DFT results

Calculations on glassy 71SnO2-29MgO (mol%) with r2SCAN with HSE06's shift (remark: a learned potential made the glass) yield an index of refraction at 633 nm of 1.986.
Calculations on glassy 87SnO2·9.6In2O3·3.4Al2O3 with r2SCAN with HSE06's shift (remark: a learned potential made the glass) yield an index of refraction at 633 nm of 2.067.